Crystal; Space group; System; Theory; Remark; Result
AlGaZnO4; Imma; electron carriers; HSE06 + spin-orbit coupling; -; "thermoelectric power (TEP) at 900 K with doping of 1e+18 per cubic centimetre -491 uV/K; thermoelectric power (TEP) at 900 K with doping of 1e+19 per cubic centimetre -295 uV/K; thermoelectric power (TEP) at 900 K with doping of 1e+20 per cubic centimetre -122 uV/K"
Ba2CaP2O8; C2/m; electron carriers; HSE06 + spin-orbit coupling; -; "thermoelectric power (TEP) at 900 K with doping of 1e+18 per cubic centimetre -588 uV/K; thermoelectric power (TEP) at 900 K with doping of 1e+19 per cubic centimetre -390 uV/K; thermoelectric power (TEP) at 900 K with doping of 1e+20 per cubic centimetre -202 uV/K; thermoelectric power (TEP) at 900 K with doping of 1e+21 per cubic centimetre -66 uV/K"
Li6UO6; R-3m; holes; HSE06 + spin-orbit coupling; -; "thermoelectric power (TEP) at 900 K with doping of 1e+18 per cubic centimetre 786 uV/K; thermoelectric power (TEP) at 900 K with doping of 1e+19 per cubic centimetre 588 uV/K; thermoelectric power (TEP) at 900 K with doping of 1e+20 per cubic centimetre 391 uV/K; thermoelectric power (TEP) at 900 K with doping of 1e+21 per cubic centimetre 201 uV/K"
PbCs4Cl6; R-3c; electron carriers; r2SCAN + spin-orbit coupling; The electrons are so heavy that they may hop rather than move in bands, which the calculation assumes; "thermoelectric power (TEP) at 900 K with doping of 1e+18 per cubic centimetre -727 uV/K; thermoelectric power (TEP) at 900 K with doping of 1e+19 per cubic centimetre -528 uV/K; thermoelectric power (TEP) at 900 K with doping of 1e+20 per cubic centimetre -329 uV/K; thermoelectric power (TEP) at 900 K with doping of 1e+21 per cubic centimetre -115 uV/K"
CuSmO2; R-3m; electron carriers; HSE; -; "thermoelectric power (TEP) at 900 K with doping of 1e+18 per cubic centimetre -690 uV/K; thermoelectric power (TEP) at 900 K with doping of 1e+19 per cubic centimetre -492 uV/K; thermoelectric power (TEP) at 900 K with doping of 1e+20 per cubic centimetre -296 uV/K; thermoelectric power (TEP) at 900 K with doping of 1e+21 per cubic centimetre -125 uV/K"
VTl3Se4; I-43m; hole carriers; r2SCAN + spin-orbit coupling; -; "thermoelectric power (TEP) at 900 K with doping of 1e+18 per cubic centimetre 814 uV/K; thermoelectric power (TEP) at 900 K with doping of 1e+19 per cubic centimetre 617 uV/K; thermoelectric power (TEP) at 900 K with doping of 1e+20 per cubic centimetre 418 uV/K; thermoelectric power (TEP) at 900 K with doping of 1e+21 per cubic centimetre 221 uV/K"
SnCsPS4; Pnma; hole carriers; r2SCAN + spin-orbit coupling; -; "thermoelectric power (TEP) at 900 K with doping of 1e+18 per cubic centimetre 701 uV/K; thermoelectric power (TEP) at 900 K with doping of 1e+19 per cubic centimetre 503 uV/K; thermoelectric power (TEP) at 900 K with doping of 1e+20 per cubic centimetre 304 uV/K; thermoelectric power (TEP) at 900 K with doping of 1e+21 per cubic centimetre 107 uV/K"
RbSbBrF3; P-1; electrons; r2SCAN + spin-orbit coupling; -; "thermoelectric power (TEP) at 900 K with doping of 1e+18 per cubic centimetre -683 uV/K; thermoelectric power (TEP) at 900 K with doping of 1e+19 per cubic centimetre -485 uV/K; thermoelectric power (TEP) at 900 K with doping of 1e+20 per cubic centimetre -290 uV/K; thermoelectric power (TEP) at 900 K with doping of 1e+21 per cubic centimetre -115 uV/K"
SnSr2; Pnma; hole carriers; r2SCAN + spin-orbit coupling; The undoped crystal's own electrons and holes change the coefficient by 10 μV/K or more up to 10¹⁸ per cm³ at 600 K and up to 10¹⁹ at 900 K, and the second set's often at heavier doping and lower temperature too. Those values, of which some even have their sign reversed, hang on the gap, and on giving electrons and holes the same relaxation time. r2SCAN usually makes a gap too narrow. HSE06 gives these bands a gap of 0.57 eV; "thermoelectric power (TEP) at 900 K with doping of 1e+18 per cubic centimetre -190 uV/K; thermoelectric power (TEP) at 900 K with doping of 1e+19 per cubic centimetre 163 uV/K; thermoelectric power (TEP) at 900 K with doping of 1e+20 per cubic centimetre 246 uV/K; thermoelectric power (TEP) at 900 K with doping of 1e+21 per cubic centimetre 104 uV/K"
Cu2CdSnSe2S2; C2; electrons; r2SCAN + spin-orbit coupling; The undoped crystal's own electrons and holes change the coefficient by 10 μV/K or more up to 10¹⁸ per cm³ at 600 K and up to 10¹⁹ at 900 K, and the second set's often at heavier doping and lower temperature too. Those values hang on the gap, and on giving electrons and holes the same relaxation time. r2SCAN usually makes a gap too narrow. HSE06 gives these bands a gap of 0.83 eV; "thermoelectric power (TEP) at 900 K with doping of 1e+18 per cubic centimetre -66 uV/K; thermoelectric power (TEP) at 900 K with doping of 1e+19 per cubic centimetre -94 uV/K; thermoelectric power (TEP) at 900 K with doping of 1e+20 per cubic centimetre -92 uV/K"
HfSeS; P3m1; holes; r2SCAN + spin-orbit coupling; The undoped crystal's own electrons and holes change the coefficient by 10 μV/K or more up to 10¹⁸ per cm³ at 900 K, and the second set's often at heavier doping and lower temperature too. Those values hang on the gap, and on giving electrons and holes the same relaxation time. r2SCAN usually makes a gap too narrow. HSE06 gives these bands a gap of 1.28 eV; "thermoelectric power (TEP) at 900 K with doping of 1e+18 per cubic centimetre 322 uV/K; thermoelectric power (TEP) at 900 K with doping of 1e+19 per cubic centimetre 434 uV/K; thermoelectric power (TEP) at 900 K with doping of 1e+20 per cubic centimetre 255 uV/K; thermoelectric power (TEP) at 900 K with doping of 1e+21 per cubic centimetre 111 uV/K"
BiAlTeO6; P-31c; electrons; r2SCAN + spin-orbit coupling; -; "thermoelectric power (TEP) at 900 K with doping of 1e+18 per cubic centimetre -607 uV/K; thermoelectric power (TEP) at 900 K with doping of 1e+19 per cubic centimetre -411 uV/K; thermoelectric power (TEP) at 900 K with doping of 1e+20 per cubic centimetre -233 uV/K; thermoelectric power (TEP) at 900 K with doping of 1e+21 per cubic centimetre -105 uV/K"